Pb2TiO6 [P321] | r2SCAN+rVV10 | mass density: 8.28 g/cc | decomposition energy (negative if stable): 21 meV atom⁻¹ | cohesive energy: 4.93 eV per atom
Hg2Cd3Se4Te [Imm2] | SOGGA11 | formation energy per atom: -0.46 eV per atom
Sr2AlSbSe5 [Cmc2_1] | r2SCAN+rVV10 | rigidity modulus: 24.0 GPa | modulus of elasticity in tension: 61.0 GPa | Poisson coefficient: 0.27 | mass density: 4.94 g/cc | bulk modulus −V(∂P/∂V): 44.2 GPa | A^U: 0.46
Au5Ag [P-62m], under +1.5% shear between [0001] and [11-20] | EAM (force field) (remark: without LO-TO splitting) | highest phonon wavenumber at q = 0 (without LO–TO splitting): 140 cm^-1
β-Al1.25Ga0.75O3/β-Al0.25Ga1.75O3 on β-Al0.5Ga1.5O3(−201) | a dielectric-dependent hybrid+SOC (remark: this method failed a lab check: barrier for holes) | valence band offset (β-Al1.25Ga0.75O3 relative to β-Al0.25Ga1.75O3): -0.272 eV
orthorhombic V2C(110) contact on tetragonal PtS(101) | r2SCAN+rVV10 with HSE06 band edges (remark: this method failed a lab check: a barrier's change between two metals on one substrate) | n-type Schottky barrier height: 0.820 eV | p-type Schottky barrier height: 0.746 eV
NaFeGe2O6 pyroxene, at 300 kelvin | r2SCAN+U | median mean free path of heat carriers: 20 nm | v_median of heat-carrying phonons: 3.2 km s⁻¹ | median heat-carrier lifetime: 5.3 ps
Hg2ZnS3 [Cmc2_1] | DFT-r2SCAN | mass density: 6.59 g/cc | decomposition energy (negative if stable): 27 meV atom⁻¹ | cohesive energy: 2.34 eV per atom
MgTiPt2 [P4/mmm] | DFT-r2SCAN | total DOS at the Fermi energy calculated with SOC: 0.36 per eV per atom | binding energy per atom relative to free atoms (SOC included): 5.11 eV per atom
Te2Se, nanosheet, parallel bilayer, Te-on-Se stacking | PET-OMat-S+D3(BJ) (machine-learned potential) | bilayer binding energy: 0.265 J/m²
Ca2MgRhO6 [R-3] | OFR2 (remark: not the ground state) | theoretical band-gap energy: 0.00 eV
Ca2ScHfAs4 [P2/m] | DFT-r2SCAN | electric field gradient Vzz at Sc: -0.45 ×10²¹ V/m² | Sc quadrupolar asymmetry parameter ηQ: 0.86 | magnitude of the Sc quadrupole coupling constant: 2.39 MHz | highest NQR transition frequency for Sc: 0.471 MHz | electric field gradient Vzz at Hf: -3.11 ×10²¹ V/m² | Hf quadrupolar asymmetry parameter ηQ: 0.85
CeFe2Cl8 [C2/m] | r2SCAN+U+rVV10 | DOS-weighted average of E − E_VBM over occupied Cl 3p states: -2.62 eV
CdZn4Se5 [R3m], Zn self-interstitial (Zn_i), growth conditions giving the lowest defect formation energy | r2SCAN with HSE06 band edges (remark: further charges may be stable) | formation energy with the Fermi level at midgap: 1.11 eV
LaHfBi3 [Pbcm] | r2SCAN+rVV10 | lanthanum 5d density of states at the Fermi energy per eV per lanthanum atom: 0.34 | lanthanum 4f density of states at the Fermi energy per eV per lanthanum atom: 0.079 | hafnium 5d density of states at the Fermi energy per eV per hafnium atom: 0.55 | bismuth 6s density of states at the Fermi energy per eV per bismuth atom: 0.020 | bismuth 6p density of states at the Fermi energy per eV per bismuth atom: 0.29
Li2BaHfS4 [I-42m] | DFT-r2SCAN | magnitude of the Ba quadrupole coupling constant: 11.9 MHz | highest NQR transition frequency for Ba: 5.97 MHz | electric field gradient Vzz at Hf: -3.49 ×10²¹ V/m² | Hf quadrupolar asymmetry parameter ηQ: 0.00 | magnitude of the Hf quadrupole coupling constant: 285 MHz | highest NQR transition frequency for Hf: 61.0 MHz
LaMnB4 [Pbam] | DFT-r2SCAN | electric field gradient Vzz at La: -2.74 ×10²¹ V/m² | La quadrupolar asymmetry parameter ηQ: 0.64 | magnitude of the La quadrupole coupling constant: 13.7 MHz | highest NQR transition frequency for La: 2.80 MHz | electric field gradient Vzz at Mn: -4.24 ×10²¹ V/m² | Mn quadrupolar asymmetry parameter ηQ: 0.46
Mg3Ir2Si [Fd-3m] | DFT-r2SCAN | stiffness coefficient c11: 219 GPa | stiffness coefficient c12: 87.1 GPa | stiffness coefficient c44: 74.3 GPa
Zr14N15 [P-3m1], (0001) surface | DFT-r2SCAN (remark: on (0001), O next to Zr, H to N) | EFS(H2O dissociation, adjacent fragments, r²SCAN): -1.32 eV
KV4(P4O13)(PO4)(P2O7) [P-1] | r2SCAN+U | distance between the nearest phosphorus and oxygen atoms: 1.47 Å | distance between the nearest vanadium and oxygen atoms: 1.90 Å | distance between the nearest potassium and oxygen atoms: 2.83 Å
Au2SnSb [R-3m] | PET-OMat-S (machine-learned potential) (remark: doubtful: it relaxed to a cell whose proportions differ from the given one's by over 8%) | mean atomic volume: 23.7 Å³ per atom
Ag2TiI6O18 [R-3], at 300 kelvin | DFT-r2SCAN | cubic anharmonic force as a percentage of the harmonic force at classical thermal displacements: 16 | percent of heat-carrying phonon scattering due to four-phonon processes: 14 | percentage of lattice thermal conductivity from wave-like tunnelling: 49
C14H14N2O6Sn [C2/c] | r2SCAN+rVV10 | avg. Bader charge (N): -1.37 e | avg. Bader charge (H): 0.16 e | avg. Bader charge (Sn): 2.02 e | avg. Bader charge (C): 0.42 e | avg. Bader charge (O): -1.24 e
CsKLi2Cd2O4 [Cm] | SevenNet-l3i5 (machine-learned potential) | B0: 42 GPa
Mg3CdTe4 [P-43m], (110) surface, ending in MgCdTe2 over Mg2Te2, from the bulk band edges | r2SCAN+rVV10 | surface ionization potential (IP): 6.07 eV
Fe3CrSn2(PO4)6 [R3] | DFT-HSE06 | maximum absolute local magnetic moment on Fe (atomic-sphere integration): 4.03 μB | maximum absolute local magnetic moment on Cr (atomic-sphere integration): 2.38 μB | maximum absolute local magnetic moment on O (atomic-sphere integration): 0.10 μB
Sc12Co6In [Im-3] | DFT-r2SCAN | mean atomic volume: 19.1 Å³ per atom
Hf2ZrAl2 [P4/mbm] | DFT-r2SCAN | Hf 5d orbital occupancy per atom: 3.2 | centre of gravity of the occupied Hf 5d states with respect to the Fermi energy: -1.58 eV | Zr 4d orbital occupancy per atom: 2.9 | centre of gravity of the occupied Zr 4d states with respect to the Fermi energy: -1.24 eV | Al 3p orbital occupancy per atom: 2.3 | centre of gravity of the occupied Al 3p states with respect to the Fermi energy: -2.42 eV
Mn8Ge [Fmmm] | r2SCAN+DMFT at 600 K with a fixed double counting, paramagnetic | charge gap of the paramagnetic DMFT solution: 0.0 eV | largest unscreened (instantaneous) local moment along one axis within DMFT: 3.48 μB | largest screened local moment along one axis from paramagnetic DMFT: 3.23 μB
LiRhGeO4 [Imma] | DFT-HSE06 | theoretical band-gap energy: 3.68 eV
Ca5PbBr12 [C2/m] | DFT-HSE06 | theoretical band-gap energy: 4.75 eV
α-RbN3 [I4/mcm], electrons | HSE06+SOC | max. power factor/τ (Seebeck magnitude ≥ 100 μV/K, T = 300 K): 5.5 ×10¹⁰ W/(m K² s)